First-principles data

Crystal & Space group & System & Functional & Remark & Result \\
\hline
RbEuPO₄ & Pnma & - & DFT (r2SCAN) & - & stiffness matrix element C11 132 GPa; stiffness matrix element C12 41.7 GPa; stiffness matrix element C13 22.8 GPa; stiffness matrix element C22 117 GPa; stiffness matrix element C23 51.8 GPa; stiffness matrix element C33 94.4 GPa \\
Eu₃InO (europium indium oxide) & Pm-3m & - & LDA+U & - & volume 24.6 Å3/atom \\
interface of MgSe₀.₈₁₂₅Te₀.₁₈₇₅ with GaSb, pseudomorphic on GaSb(110) & - & - & HSE06+SOC & this method failed a lab check: barrier for electrons & CBO (GaSb relative to MgSe₀.₈₁₂₅Te₀.₁₈₇₅) -0.231 eV \\
MgBe₂Te₃ (magnesium beryllium telluride) & Cc & - & r2SCAN+rVV10 and r2SCAN & signs depend on the cell's orientation & piezoelectric strain tensor component d31 -0.3 pC/N; piezoelectric strain tensor component d32 -0.5 pC/N; piezoelectric strain tensor component d33 0.3 pC/N; piezoelectric strain tensor component d35 -1.0 pC/N \\
Sr₂Au₄GaGe₃ (strontium gold gallium germanide) & P-4m2 & - & DFT (r2SCAN) & - & strontium 4d density of states at the Fermi energy per eV per strontium atom 0.38; gold 5d density of states at the Fermi energy per eV per gold atom 0.12; gallium 4s density of states at the Fermi energy per eV per gallium atom 0.11; gallium 4p density of states at the Fermi energy per eV per gallium atom 0.42; germanium 4s density of states at the Fermi energy per eV per germanium atom 0.053; germanium 4p density of states at the Fermi energy per eV per germanium atom 0.51 \\
intermetallic TiZnSn & Amm2 & - & DFT (r2SCAN) & - & interband contribution to ε_2 at 0.5 eV 48; interband contribution to ε_2 at 0.75 eV 36; interband contribution to ε_2 at 1 eV 32; interband contribution to ε_2 at 1.25 eV 30; interband contribution to ε_2 at 1.5 eV 26; interband contribution to ε_2 at 2 eV 23 \\
CaAg₂SnS₄ (calcium silver tin sulfide) & P-42m & - & DFT (r2SCAN) & - & modulus of rigidity (G) 11 GPa; Young's modulus 30 GPa \\
intermetallic CoNi₂(011) & Immm & terminated by half a plane of Co, with Ni beneath & DFT (r2SCAN) & - & scalar surface stress ½ Tr f (positive if tensile) 1.3 N/m \\
pyrochlore neodymium ruthenate & - & - & DFT (r2SCAN) & - & vibrational free energy at 50 K 62 meV per atom; vibrational free energy at 100 K 60 meV per atom; vibrational free energy at 200 K 51 meV per atom; vibrational free energy at 298 K 34 meV per atom; vibrational free energy at 600 K -56 meV per atom; vibrational free energy at 1000 K -230 meV per atom \\
caesium hexafluorocobaltate(IV) (Cs₂CoF₆) & Fm-3m & - & r2SCAN+U & - & modulus of rigidity (G) 7.2 GPa; Young's modulus 19.3 GPa; Poisson's ratio 0.33; crystal density 4.13 g/cc; hydrostatic bulk modulus 19.3 GPa; universal anisotropy index (5G_V/G_R + K_V/K_R − 6) 0.04 \\
intermetallic FeCoRhGa & F-43m & - & DFT (r2SCAN) & - & reflectivity (450 nm) 51 %; reflectivity (550 nm) 60 %; reflectivity (633 nm) 61 %; reflectivity (650 nm) 58 % \\
LaAg2Al5 & Immm & - & DFT (r2SCAN) & - & V_zz(La) 6.78 ×10²¹ V/m²; electric field gradient asymmetry η at the lanthanum nucleus 0.74; magnitude of e²qQ/h at the La site 33.8 MHz; La NQR frequency ν_NQR (highest line) 6.81 MHz; V_zz(Ag) -1.09 ×10²¹ V/m²; electric field gradient asymmetry η at the silver nucleus 0.82 \\